First-principles data

| Crystal | Symmetry | Case | Theory | Result |
|---|---|---|---|---|
| Ti$_{3}$Fe$_{4}$Si$_{4}$ | Immm | - | r²SCAN | energy above hull 77 meV/atom; cohesive energy 5.18 eV/atom; states at Fermi level 0.52 per eV per atom; unenhanced Sommerfeld coefficient 13.5 mJ/(mol K²); density 5.43 g/cm³ |
| NaPtCd$_{2}$ | Fm$\bar{3}$m | - | r²SCAN | energy above hull 37 meV/atom; cohesive energy 2.53 eV/atom; states at Fermi level 0.33 per eV per atom; unenhanced Sommerfeld coefficient 3.12 mJ/(mol K²); density 9.87 g/cm³; formation energy with spin-orbit coupling -0.287 eV/atom |
| zirconium selenite (Zr(SeO$_{3}$)$_{2}$) | P2$_{1}$/c | - | r²SCAN | isochoric heat capacity (50 K) 41.4 J/(mol K); isochoric heat capacity (100 K) 83.7 J/(mol K); isochoric heat capacity (200 K) 139.5 J/(mol K); isochoric heat capacity (298 K) 170.1 J/(mol K); isochoric heat capacity (600 K) 206.1 J/(mol K); isochoric heat capacity (1000 K) 216.9 J/(mol K) |
| ZrAu$_{2}$Zn | Fm$\bar{3}$m | - | r²SCAN | energy above hull 0.0 meV/atom; cohesive energy 4.01 eV/atom; states at Fermi level 0.38 per eV per atom; unenhanced Sommerfeld coefficient 3.60 mJ/(mol K²); density 12.86 g/cm³; formation energy with spin-orbit coupling -0.530 eV/atom |
| Ti$_{3}$IrCo$_{2}$ | P$\bar{3}$m1 | (10$\bar{1}$0) surface plane, 7.3 Å thick | PBEsol+DMFT | electronic heat capacity coefficient γ 14.154 mJ/(mol K²) |
| BaZnGa$_{6}$ | P4/mmm | - | r²SCAN | energy above hull 0.0 meV/atom; cohesive energy 2.90 eV/atom; states at Fermi level 0.25 per eV per atom; unenhanced Sommerfeld coefficient 4.80 mJ/(mol K²); density 6.26 g/cm³ |
| Fe$_{6}$AlGe | P4/mmm | - | PBEsol+DMFT at 600 K with a fixed double counting | magnetic ions' share of the states at the poorer edge of the gap by DMFT, taken as 0 if there is no gap or a wide band sets it 0.00 %; electronic heat capacity coefficient by DMFT 251.2 mJ/(mol K²) |
| NpNi2 | Fd-3m | - | r²SCAN | energy above hull 0.0 meV/atom; cohesive energy 4.86 eV/atom; states at Fermi level 0.49 per eV per atom; unenhanced Sommerfeld coefficient 3.48 mJ/(mol K²); density 13.18 g/cm³; formation energy with spin-orbit coupling -0.297 eV/atom |
| Y$_{3}$Ni$_{2}$Si$_{2}$ | Pbcm | double counting: fixed, bands: r2scan, kelvin: 600 | r2SCAN+DMFT at 600 K with a fixed double counting | magnetic ions' share of the states at the poorer edge of the gap by DMFT, taken as 0 if there is no gap or a wide band sets it 0.00 %; electronic heat capacity coefficient by DMFT 14.49 mJ/(mol K²) |
| Ca2Pd2Ga | Immm | - | r²SCAN | energy above hull 18 meV/atom; cohesive energy 3.82 eV/atom; states at Fermi level 0.43 per eV per atom; unenhanced Sommerfeld coefficient 5.05 mJ/(mol K²); density 5.60 g/cm³ |
| SmRh$_{4}$B$_{4}$ | P4$_{2}$/nmc | - | r²SCAN | vibrational entropy (50 K) 17.1 J/(mol K); vibrational entropy (100 K) 63.9 J/(mol K); vibrational entropy (200 K) 151.2 J/(mol K); vibrational entropy (298 K) 220.5 J/(mol K); vibrational entropy (600 K) 361.8 J/(mol K); vibrational entropy (1000 K) 472.5 J/(mol K) |
| AcAgOS | P4/nmm | element: Ag | r2SCAN, harmonic, at constant volume | harmonic heat capacity at 298 K by r2SCAN 91.2 J/(mol K) |